First-principles data

Within DFT (PBEsol), ordered SnCdS<sub>1.5</sub>Se<sub>0.5</sub> in Pmm2, No. 25 (same cell size and shape as Pb<sub>2</sub>Cd<sub>2</sub>S<sub>3</sub>Se) is found to have a median optical transition energy E<sub>med</sub> of 3.788 eV. BTe in P-3m1, No. 164 was studied in SCAN+rVV10, where its median optical transition energy E<sub>med</sub> equals 4.881 eV. 2H-WTe<sub>2</sub> (+1.5% axial strain in the [11-20] direction) was studied in hybrid DFT (HSE06), where its median optical transition energy E<sub>med</sub> equals 4.042 eV. AlKFr2Cl6 in #225 was studied in DFT (PBEsol), where its median optical transition energy E<sub>med</sub> equals 9.935 eV, its ν (Hill average) equals 0.286, its isotropic aggregate V<sub>P</sub> equals 2.948 km/s, its speed of sound (shear waves, polycrystal) equals 1.613 km/s and its θ<sub>D</sub> from the mean sound velocity equals 172.7 K. Within DFT (r2SCAN), ordered In<sub>0.5</sub>Ga<sub>0.5</sub>P<sub>0.5</sub>Sb<sub>0.5</sub> in P222<sub>1</sub>, No. 17 is found to have a median optical transition energy E<sub>med</sub> of 3.540 eV. CaBi2Ta2O9 in I4/mmm was studied in DFT (r2SCAN), where its median optical transition energy E<sub>med</sub> equals 6.863 eV. HgZn5S5Se in P3m1 (-0.8% uniaxial strain along [0001]) was studied in AM05, where its median optical transition energy E<sub>med</sub> equals 5.582 eV. In<sub>2</sub>PbZrO<sub>6</sub> in R3, No. 146 was studied in G0W0+BSE, where its median optical transition energy E<sub>med</sub> equals 6.531 eV. Cu<sub>2</sub>SO<sub>3</sub> in P2<sub>1</sub>/c, No. 14 was studied in DFT (PBEsol), where its median optical transition energy E<sub>med</sub> equals 5.353 eV.